Simulation summary

When NaGa5Ti2O12 in Pbam is calculated with r2SCAN with independent particles and HSE06's gap, the independent-particle electronic dielectric constant is 3.82, the Abbe number is 31.3, the variation of the optical absorption onset with polarisation is 0.17 eV and the α at λ = 589 nm is 0.00 per μm. When In2ZrBr6 in Fm-3m is calculated with an independent-particle absorption spectrum (r2SCAN, shifted to HSE06's gap), the independent-particle electronic dielectric constant is 4.62, the Abbe number is 13.6, the variation of the optical absorption onset with polarisation is 0.00 eV and the calculated absorption onset offset E_onset − Eg is 0.33 eV.